{"formula": "ScRhF6", "sg": "R-3", "xc": "DFT (r2SCAN)", "per-axis rms displacement of Sc atoms from equilibrium at 298 K [Å]": 0.078, "per-axis rms displacement of Rh atoms from equilibrium at 298 K [Å]": 0.070, "per-axis rms displacement of F atoms from equilibrium at 298 K [Å]": 0.110}
{"formula": "C13H14N2O2", "sg": "P-1", "xc": "r2SCAN+rVV10", "theoretical band gap [eV]": 3.58}